Computed values

UBaLiTe3 [#63]
functional: r2SCAN+rVV10
magnitude of ms(U) with SOC: 2.62 Bohr magnetons
net spin magnetic moment including spin–orbit interaction: 2.89 μB per formula unit